First-principles data

V$_2$AsSe (P$\bar{6}$m2, No. 187)
functional: DFT-r2SCAN
magnetic moment: 0.00 μB/formula unit

Y3Fe7Ni2 (R-3m)
functional: DFT-r2SCAN
total spin moment: 15.95 μB/formula unit

Sr$_2$Fe$_7$F$_{18}$ (P$\bar{1}$, No. 2)
functional: DFT-r2SCAN
remark: another spin order may be lower
total magnetic moment: 4.00 μB per formula unit

RbGd$_2$CuO$_5$ (P4/mbm, No. 127)
functional: DFT-PBE
total spin moment: 0.00 μB/formula unit